First-principles data

compound, space group, system, functional, remark, result
Bi1 Ga1 O3, P21/c, "neutral gallium-site vacancy (VGa), cell size N_atoms = 40", r2SCAN, -, net magnetic moment of the simulation cell (spin only) 1 Bohr magnetons; maximum local spin moment 0.199 Bohr magnetons
Hf3 La2 O9, I23, "substitutional vanadium on the hafnium site, sublattice concentration 1/6", vdW-DF-cx, -, net magnetic moment of the simulation cell (spin only) 1 Bohr magnetons; maximum local spin moment 0.844 Bohr magnetons
Cd5HgSeTe5, P3m1, "neutral Cd vacancy (site 5 of 5), 36-atom cell", LDA, doubtful, net magnetic moment of the simulation cell (spin only) 0.009 Bohr magnetons; maximum local spin moment 0.001 Bohr magnetons
Hf1 Pb1 S4 Tl2, C2/c, "neutral antisite hafnium on the lead sublattice (HfPb), cell size N_atoms = 32", r2SCAN, "doubtful: the moment doesn't fit the electron count, so bands are partly filled on this k-mesh", net magnetic moment of the simulation cell (spin only) 1.339 Bohr magnetons; maximum local spin moment 0.300 Bohr magnetons
Br2 Cd1 Cl2 Rb2, I4/mmm, "neutral bromine-site vacancy (VBr), cell size N_atoms = 35", r2SCAN, doubtful, net magnetic moment of the simulation cell (spin only) 0.500 Bohr magnetons; maximum local spin moment 0.116 Bohr magnetons
8H-ZnS, P63mc, "substitutional ruthenium on the zinc site (RuZn) (site 2 of 4), sublattice concentration 1/24", r2SCAN, -, net magnetic moment of the simulation cell (spin only) 2 Bohr magnetons; maximum local spin moment 1.310 Bohr magnetons
Al3B2N5, R3m, "neutral N vacancy (site 2 of 5), 40-atom cell", rMS-RPBEl, doubtful, net magnetic moment of the simulation cell (spin only) 0.126 Bohr magnetons; maximum local spin moment 0.018 Bohr magnetons
2H-WS2, P63/mmc, "substitutional erbium on the tungsten site (ErW), sublattice concentration 1/8", rVV10, doubtful, net magnetic moment of the simulation cell (spin only) 0.938 Bohr magnetons; maximum local spin moment 2.715 Bohr magnetons
CsH6AsC2Se2, C2/c, "neutral As vacancy, 48-atom cell", MS1, -, net magnetic moment of the simulation cell (spin only) 1 Bohr magnetons; maximum local spin moment 0.289 Bohr magnetons
Mo1 S1 Te1, P3m1, "neutral antisite molybdenum on the tellurium sublattice (MoTe) (site 1 of 3), cell size N_atoms = 36", r2SCAN+rVV10, doubtful, net magnetic moment of the simulation cell (spin only) 2 Bohr magnetons; maximum local spin moment 1.102 Bohr magnetons
B2 TiZn, Pm-3m, "neutral Ti-on-Zn antisite, 32-atom cell", PBEsol, "doubtful: the moment doesn't fit the electron count, so bands are partly filled on this k-mesh", net magnetic moment of the simulation cell (spin only) 1.484 Bohr magnetons; maximum local spin moment 0.546 Bohr magnetons
ordered RbSbS0.5Se1.5, P1, "substitutional chlorine on the selenium site (ClSe) (site 2 of 3), sublattice concentration 1/12", r2SCAN+D3(BJ), -, net magnetic moment of the simulation cell (spin only) 1 Bohr magnetons; maximum local spin moment 0.300 Bohr magnetons
Al1 N1, -, "substitutional manganese on the aluminum site (MnAl), sublattice concentration 1/36", r2SCAN+rVV10, -, net magnetic moment of the simulation cell (spin only) 4 Bohr magnetons; maximum local spin moment 3.284 Bohr magnetons
K3BP2, C2/c, "neutral B vacancy, 24-atom cell", SOGGA, -, net magnetic moment of the simulation cell (spin only) 1 Bohr magnetons; maximum local spin moment 0.148 Bohr magnetons
ferroelectric LiNbO3, R3c, "neutral interstitial fluorine atom (F_{i}), cell size N_atoms = 40", TASK, -, net magnetic moment of the simulation cell (spin only) 1 Bohr magnetons; maximum local spin moment 0.490 Bohr magnetons
Ca1 P1 S3, -, "substitutional carbon on the phosphorus site (CP) in a sheet, sublattice concentration 1/6", PBEsol, -, net magnetic moment of the simulation cell (spin only) 1 Bohr magnetons
K2 N6 Ni1 O12 Sr1, Fm-3, "neutral nitrogen-site vacancy (VN), cell size N_atoms = 44", r2SCAN, -, net magnetic moment of the simulation cell (spin only) 5 Bohr magnetons; maximum local spin moment 1.485 Bohr magnetons
In5GaP3As3, Pm, "Cd substituting for In (site 2 of 5), 1 in 10", PBEsol, doubtful, net magnetic moment of the simulation cell (spin only) 0.326 Bohr magnetons; maximum local spin moment 0.048 Bohr magnetons
rhombohedral BiFeO3, R3c, "Na substituting for Fe, 1 in 8", r2SCAN, -, net magnetic moment of the simulation cell (spin only) 3 Bohr magnetons; maximum local spin moment 3.882 Bohr magnetons
ordered Sn0.0625Ge0.75Si0.1875, P3m1, "neutral germanium-site vacancy (VGe) (site 5 of 12), cell size N_atoms = 64", N12, doubtful, net magnetic moment of the simulation cell (spin only) 0.213 Bohr magnetons; maximum local spin moment 0.036 Bohr magnetons
Hg1 Pb2 Sr4, R-3m, "substitutional scandium on the strontium site (ScSr) (7-fold site), sublattice concentration 1/16", PBEsol, "doubtful: the moment doesn't fit the electron count, so bands are partly filled on this k-mesh", net magnetic moment of the simulation cell (spin only) 0.554 Bohr magnetons; maximum local spin moment 0.084 Bohr magnetons
Cd2Zn2SSe3, P3m1, "As substituting for Se (next to 4 Zn), 1 in 12", r2SCAN+D3(BJ), "doubtful: the moment doesn't fit the electron count, so bands are partly filled on this k-mesh", net magnetic moment of the simulation cell (spin only) 0.555 Bohr magnetons; maximum local spin moment 0.145 Bohr magnetons
Cu1 La1 Mg1 P2, P3m1, "substitutional antimony on the magnesium site (SbMg), sublattice concentration 1/6", r2SCAN, doubtful, net magnetic moment of the simulation cell (spin only) 0.037 Bohr magnetons; maximum local spin moment 0.002 Bohr magnetons
Al2 As5 Ga4 P1, R3, "neutral aluminum-site vacancy (VAl) (site 2 of 2), cell size N_atoms = 48", r2SCAN, "doubtful: the moment doesn't fit the electron count, so bands are partly filled on this k-mesh", net magnetic moment of the simulation cell (spin only) 2.25 Bohr magnetons; maximum local spin moment 0.254 Bohr magnetons
3C-SiC, -, "substitutional bromine on the carbon site (BrC), with 6.25% bromine", MS-B86bl, doubtful, net magnetic moment of the simulation cell (spin only) 0.217 Bohr magnetons; maximum local spin moment 0.002 Bohr magnetons
open-framework Si (Si24), Cmcm, "Co substituting for Si (site 1 of 3), 1 in 60", LDA, -, net magnetic moment of the simulation cell (spin only) 0.991 Bohr magnetons; maximum local spin moment 0.597 Bohr magnetons
KSrBrI2, Cmcm, "S substituting for Br, 25% S", r2SCAN, -, net magnetic moment of the simulation cell (spin only) 1 Bohr magnetons; maximum local spin moment 0.780 Bohr magnetons
Cs2SnSb2, C2/c, "neutral Sb vacancy, 30-atom cell", LDA, -, net magnetic moment of the simulation cell (spin only) 1 Bohr magnetons; maximum local spin moment 0.234 Bohr magnetons